DFT results

crystal & symmetry & method & result \\
\hline
Pd2ScBaSb2 & P-3m1, #164 & MS-PBEl & unit cell volume (6 atoms) 147.5 Å³ \\
Pd2AlGe & P21/c & DFT-r2SCAN & unit cell volume 251.2 Å³; number of atoms in the cell 16 \\